Computed values

We ran r2SCAN on a random alloy of Zr1.333Nb4.667Ni16Ge7 [Fm-3m] and found that its mixing enthalpy is -0.7 meV atom⁻¹, its enthalpic interaction parameter is -0.018 eV per shared site, its crystallographic density Dx is 8.97 g/cc and its relative volume of mixing ΔV_mix/V_Vegard is 0.0 %.

We ran r2SCAN on a random alloy of Au0.492Pt0.508 [Fm-3m] and found that its mixing enthalpy is 46.8 meV atom⁻¹, its enthalpic interaction parameter is 0.187 eV per shared site, its crystallographic density Dx is 19.94 g/cc and its relative volume of mixing ΔV_mix/V_Vegard is -0.3 %.

We ran r2SCAN+rVV10 on a random solid solution of Hf(S0.6295Se0.3705)2 [P-3m1, #164] and found that its mixing enthalpy is 2.7 meV atom⁻¹, its enthalpic interaction parameter is 0.017 eV per shared site, its crystallographic density Dx is 6.52 g/cc and its relative volume of mixing ΔV_mix/V_Vegard is 0.6 %.

When a random solid solution of TaNbO5 [C2/c, #15] is calculated with r2SCAN, the mixing enthalpy is 1.1 meV atom⁻¹, the enthalpic interaction parameter is 0.016 eV per shared site, the crystallographic density Dx is 6.98 g/cc and the relative volume of mixing ΔV_mix/V_Vegard is 0.0 %.

When a random solid solution of CdZnTe (Cd fraction 0.629) [F-43m, #216] is calculated with r2SCAN+rVV10, the mixing enthalpy is 8.2 meV atom⁻¹, the enthalpic interaction parameter is 0.070 eV per shared site, the crystallographic density Dx is 5.77 g/cc and the relative volume of mixing ΔV_mix/V_Vegard is -0.3 %.

When a random solid solution of Zn0.5Fe0.5Cr2O4 [Fd-3m, #227] is calculated with r2SCAN+U, the mixing enthalpy is 2.3 meV atom⁻¹, the enthalpic interaction parameter is 0.063 eV per shared site, the crystallographic density Dx is 5.19 g/cc and the relative volume of mixing ΔV_mix/V_Vegard is 0.0 %.

We ran r2SCAN+rVV10 on a random solid solution of Cu2Cd0.1Zn0.9GeTe4 [I-42m, #121] and found that its mixing enthalpy is 0.5 meV atom⁻¹, its enthalpic interaction parameter is 0.041 eV per shared site, its crystallographic density Dx is 6.02 g/cc and its relative volume of mixing ΔV_mix/V_Vegard is 0.0 %.

We ran r2SCAN on a random solid solution of Sc0.5Hf0.5Al3 [Pm-3m, #221] and found that its mixing enthalpy is -10.0 meV atom⁻¹, its enthalpic interaction parameter is -0.160 eV per shared site, its crystallographic density Dx is 4.74 g/cc and its relative volume of mixing ΔV_mix/V_Vegard is -0.2 %.

We ran r2SCAN on a random solid solution of (Ag0.7335Cu0.2665)2ZnSnS4 [I-42m, #121] and found that its mixing enthalpy is 8.2 meV atom⁻¹, its enthalpic interaction parameter is 0.168 eV per shared site, its crystallographic density Dx is 4.75 g/cc and its relative volume of mixing ΔV_mix/V_Vegard is -0.1 %.

We ran r2SCAN on a random alloy of InN0.977Sb0.023 [P63mc] and found that its mixing enthalpy is 32.6 meV atom⁻¹, its enthalpic interaction parameter is 2.939 eV per shared site, its crystallographic density Dx is 6.86 g/cc and its relative volume of mixing ΔV_mix/V_Vegard is -0.3 %.

We ran r2SCAN on a random solid solution of (In0.375Sc0.625)2O3 [Ia-3, #206] and found that its mixing enthalpy is 24.4 meV atom⁻¹, its enthalpic interaction parameter is 0.260 eV per shared site, its crystallographic density Dx is 5.11 g/cc and its relative volume of mixing ΔV_mix/V_Vegard is 0.3 %.

When a random solid solution of GdTi0.25Sc0.75O3 [Pnma, #62] is calculated with r2SCAN+U, the mixing enthalpy is 3.3 meV atom⁻¹, the enthalpic interaction parameter is 0.089 eV per shared site, the net spin moment ms is 1.35 μB/atom, the crystallographic density Dx is 6.75 g/cc and the relative volume of mixing ΔV_mix/V_Vegard is 0.0 %.

When a random solid solution of Y0.75Sr0.25B6 [Pm-3m, #221] is calculated with r2SCAN, the mixing enthalpy is -5.4 meV atom⁻¹, the enthalpic interaction parameter is -0.203 eV per shared site, the crystallographic density Dx is 3.67 g/cc and the relative volume of mixing ΔV_mix/V_Vegard is -0.2 %.

We ran r2SCAN on a random solid solution of Ni3Ge0.75Fe0.25 [Pm-3m, #221] and found that its mixing enthalpy is 17.4 meV atom⁻¹, its enthalpic interaction parameter is 0.371 eV per shared site, its net spin moment ms is 0.42 μB/atom, its crystallographic density Dx is 9.23 g/cc and its relative volume of mixing ΔV_mix/V_Vegard is 0.2 %.

When a random solid solution of Sc0.5Mg0.5Pd3 [Pm-3m, #221] is calculated with r2SCAN, the mixing enthalpy is -1.2 meV atom⁻¹, the enthalpic interaction parameter is -0.020 eV per shared site, the crystallographic density Dx is 9.51 g/cc and the relative volume of mixing ΔV_mix/V_Vegard is 0.1 %.

When a random solid solution of Ti2.5Mn2.5Ge3 [P6_3/mcm, #193] is calculated with r2SCAN, the mixing enthalpy is 13.2 meV atom⁻¹, the enthalpic interaction parameter is 0.084 eV per shared site, the net spin moment ms is 0.98 μB/atom, the crystallographic density Dx is 6.42 g/cc and the relative volume of mixing ΔV_mix/V_Vegard is 2.5 %.

When a random solid solution of Nb2.25V0.75B4 [Immm, #71] is calculated with r2SCAN, the mixing enthalpy is 35.9 meV atom⁻¹, the enthalpic interaction parameter is 0.447 eV per shared site, the crystallographic density Dx is 6.89 g/cc and the relative volume of mixing ΔV_mix/V_Vegard is 0.8 %.

When a random solid solution of Cr0.25Mn0.75Au4 [I4/m, #87] is calculated with r2SCAN, the mixing enthalpy is 3.2 meV atom⁻¹, the enthalpic interaction parameter is 0.085 eV per shared site, the net spin moment ms is 0.85 μB/atom, the crystallographic density Dx is 16.41 g/cc and the relative volume of mixing ΔV_mix/V_Vegard is 0.0 %.